Calculated properties

Within HSE, the gallium scandium aluminum nitride Ga₃ScAl₂N₆ (space group P31m) is found to have a theoretical band gap of 4.10 eV.